First-principles data

tetragonal Pd9Sc2V (space group P4/mmm, #123) by r²SCAN → states at the Fermi level 0.43 per eV per atom